Simulation summary

## Ag7V18O48 (silver vanadium oxide) in P1
r2SCAN+U results
formation energy relative to the convex hull: 1 meV per atom
crystallographic density D_x: 4.42 g cm⁻³

## Na3NbS4 in Fdd2, (100) surface, ending in S over half a plane of S and S, from the bulk band edges
r2SCAN results
CBM depth below vacuum: 3.99 eV

## blödite-type Na2Fe(SO4)2·4H2O
r2SCAN+U results
Curie-Weiss temperature θ_CW: -0.26 K

## intermetallic Sc11Ni4Ga9 in Cmmm
r2SCAN results
distance between the nearest scandium and nickel atoms: 2.53 Å
distance between the nearest nickel and gallium atoms: 2.66 Å
distance between the nearest scandium and gallium atoms: 2.84 Å

## Cu2InGaTe4 (copper indium gallium telluride) in I-42m
r2SCAN results
lowest Γ-point phonon frequency excluding acoustic modes (imaginary reported as negative): 51.37 cm-1

## Ca3ZnO4 (calcium zinc oxide) in I4/mmm
r2SCAN results
atomic volume: 12.8 A^3/atom

## Cu2CdSnSe3S in Cm
PBEsol results
remark: without LO-TO splitting
ω_max(Γ): 305 cm-1

## V6AlSb in Pm-3
r2SCAN + spin-orbit coupling results
local orbital moment on V for spin quantisation along the a axis: -0.004 μB

## In7AlP7As in Pm, neutral V_P defect (site 6 of 7), 32-atom supercell
PBEsol results
calculated ε(lowest unoccupied) − ε(highest occupied): 0.000 eV

## Sr3As in R-3m
r2SCAN+rVV10 results
wavelength of the reflectance dip: 450 nm
reflectance at the local minimum of the reflection spectrum: 18 %

## monoclinic ZrO2 in P21/c, Ge on Zr's site next to La on Zr's site
HSE06 results
remark: the host may rearrange around Ge_Zr–La_Zr(+1)
binding energy for Ge_Zr^+ + La_Zr^0 → (Ge_Zr–La_Zr)^+ (positive = bound): 0.70 eV

## HgInTeI in P3m1
r2SCAN+rVV10 results
Bader partial charge averaged over Hg sites: 0.10 e
Bader partial charge averaged over In sites: 0.77 e
Bader partial charge averaged over Te sites: -0.53 e
Bader partial charge averaged over I sites: -0.33 e

## TlYSe2 (thallium yttrium selenide) in R-3m
r2SCAN+rVV10 results
constant-volume specific heat capacity at 298 K: 0.215 J/g·K

## intermetallic Y8IrIn2 in C2/m
r2SCAN results
real part ε_1 of the complex permittivity for 633 nm light: -2.6
imaginary part of the dielectric function at 633 nm: 18

## intermetallic Be4ZrTi in Immm, biaxially strained by +1% in the (001) plane, cell otherwise fixed
r2SCAN results
remark: without LO-TO splitting
ω_max(Γ): 629 cm-1

## Ca2GeB2O7 in P-421m
r2SCAN results
bulk elastic modulus: 145 GPa